DFT results

We ran r²SCAN+rVV10 on Si-Zr-O-N glass (cation ratio Si:Zr = 78:22, N/(N+O) = 0.21) (remark: a learned potential made the glass) and found that its electronic dielectric constant is 3.10 and its static dielectric constant is 7.85. We ran r²SCAN+rVV10 on AlHfOx glass (Al:Hf = 71:29) (remark: a learned potential made the glass) and found that its electronic dielectric constant is 3.33 and its static dielectric constant is 12.7.